- ordered Sr₂Sb₀.₅As₀.₅ (#123): r2SCAN+rVV10 lightness (L*) 52, CIELAB a* 3, yellowness (b*) -11, CIELAB chroma 11
- Sc₃Mg (#71): DFT-r2SCAN lightness (L*) 81, CIELAB a* -3, yellowness (b*) 8, CIELAB chroma 9